Computed values

We ran r2SCAN meta-GGA on Y₃GeO₇ [C222₁] and found that its total magnetic moment is 1.00 μB per formula unit.
When Lu₂TiTa₂Si₄ [Pnma] is calculated with r2SCAN meta-GGA, the magnetic moment is 0.00 μB/formula unit.
When ScMoN₂ [P1̄] is calculated with r2SCAN meta-GGA, the net moment per formula unit is 0.00 μB.
We ran DFT (PBEsol) on CsH2AsO4 [Fdd2] and found that its magnetic moment per formula unit is 0.00 μB.